Task: estimate the r2SCAN result for orthorhombic MgV₂O₆ (magnesium metavanadate) (space group Amm2) (remark: signs depend on the cell's orientation).
Answer: electronic EO coefficient r51^el 0.48 pm/V, electronic EO coefficient r33^el 0.44 pm/V, electronic EO coefficient r42^el 0.12 pm/V, electronic EO coefficient r13^el 0.31 pm/V and electronic EO coefficient r23^el 0.13 pm/V

Q: What does r2SCAN give for orthorhombic PuBa₂O₃ (space group Cmc2₁)?
A: The energy offset ΔE to the next same-spin valence band is 0.00 eV.

Q: What does r²SCAN with spin–orbit coupling give for electrons as charge carriers in tetragonal Ga₃Co (space group P4₂/mnm) (remark: The undoped crystal's own electrons and holes change the coefficient by 10 μV/K or more up to 10²¹ per cm³ at 300 K, up to 10²¹ at 600 K and up to 10²¹ at 900 K, and the second set's often at heavier doping and lower temperature too. Those values hang on the overlap, and on giving electrons and holes the same relaxation time)?
A: The maximum PF/τ at 300 K is 0.59 ×10¹⁰ W/(m K² s), the maximum PF/τ at 600 K is 4.4 ×10¹⁰ W/(m K² s) and the maximum PF/τ at 900 K is 16 ×10¹⁰ W/(m K² s).

Task: estimate the r²SCAN+U+rVV10 result for monoclinic RhCu₂Br₆ (space group C2/m).
Answer: average net Bader charge per Cu atom 0.69 e, average net Bader charge per Rh atom 0.70 e and average net Bader charge per Br atom -0.35 e